At the r2SCAN+rVV10 level, CuPt3Al8 (Pm-3m) shows an E_f of -0.74 eV/atom.
According to DFT (r2SCAN), Cu5As (Cmme) has an E_f of 0.05 eV/atom.
At the DFT-PBEsol level, AgCuZnGeTe4 (I-4) shows an E_f of -0.12 eV/atom.
According to DFT (r2SCAN), LiMoS2 (P-1) has an E_f of -1.14 eV/atom.
At the DFT (r2SCAN) level, Sr3ZnIn2 (Cmmm) shows an E_f of -0.41 eV/atom.
At the PBEsol+D3(BJ) level, NaAg2AlCl6 (Fm-3m) (remark: doubtful: it includes the strain energy of another functional's geometry) shows an E_f of -1.00 eV/atom.
At the DFT (r2SCAN) level, Sr2BaNbO6 (C2/m) shows an E_f of -2.86 eV/atom.
According to SevenNet-0 (machine-learned potential), NbTi2CN2 (Amm2) has an E_f of -0.99 eV/atom.